DFT results

We ran r²SCAN on tetragonal UNi4P2 in No. 136 and found that its density is 9.87 g/cm³, its energy above competing phases is -34 meV/atom, its cohesive energy is 5.14 eV/atom and its states at Fermi level is 0.73 per eV per atom.
We ran r²SCAN+rVV10 on orthorhombic CuFe4S4 in No. 25 and found that its density is 4.51 g/cm³ and its cohesive energy is 4.41 eV/atom.
When tetragonal Ca2CuFeO3S in No. 129 is calculated with r²SCAN, the density is 4.30 g/cm³, the energy above competing phases is 15 meV/atom and the cohesive energy is 5.14 eV/atom.
We ran GGA-PBEsol on cubic MgTe in No. 216 and found that its density is 3.776 g/cm³, its mean distance to the nearest neighbour is 2.789 Å, its lattice constant a is 6.441 Å and its mean distance from the Mg site to its 4 nearest neighbours is 2.789 Å. As measured, MgTe (F-43m) has a = 6.42 Å (zincblende). As measured, MgTe (phase not stated) has a density of 3.86 g/cm³.
We ran r²SCAN on monoclinic NaMg3InS5 in No. 12 and found that its density is 3.28 g/cm³, its energy above competing phases is 33 meV/atom and its cohesive energy is 3.75 eV/atom.
We ran r²SCAN on chalcopyrite TlCuS2 and found that its density is 6.19 g/cm³, its cohesive energy is 3.29 eV/atom and its states at Fermi level is 0.02 per eV per atom. In experiments on it, the density is 6.07 g/cm³ (chalcopyrite).
When rhombohedral HgGa4As4Se in No. 160 is calculated with r²SCAN+rVV10, the density is 6.05 g/cm³, the energy above competing phases is 17 meV/atom and the cohesive energy is 3.18 eV/atom.
When hexagonal Ba3SnN in No. 194 is calculated with r²SCAN, the density is 5.23 g/cm³, the energy above competing phases is 10 meV/atom, the cohesive energy is 3.57 eV/atom and the states at Fermi level is 0.63 per eV per atom.
When hexagonal NiPtSn2 in No. 187 is calculated with r²SCAN, the density is 10.95 g/cm³, the energy above competing phases is 12 meV/atom, the cohesive energy is 4.63 eV/atom and the states at Fermi level is 0.42 per eV per atom.
We ran GGA-PBEsol on AlB2-type ScB2 and found that its density is 3.739 g/cm³, its mean distance to the nearest neighbour is 2.041 Å, its lattice constant a is 3.129 Å, its lattice constant c is 3.488 Å and its mean distance from the Sc site to its 12 nearest neighbours is 2.511 Å. In the lab, it shows a density of 3.67 g/cm³ (AlB2 type, 298 K) and a = 3.146, c = 3.518 Å (hexagonal).
We ran GGA-PBE on YFeSi in P4/nmm and found that its density is 5.40 g/cm³, its energy above competing phases is -35 meV/atom, its cohesive energy is 5.20 eV/atom and its states at Fermi level is 0.92 per eV per atom.
When BaGdAuSe3 in Cmcm is calculated with r²SCAN, the density is 7.39 g/cm³, the energy above competing phases is 15 meV/atom and the cohesive energy is 4.58 eV/atom.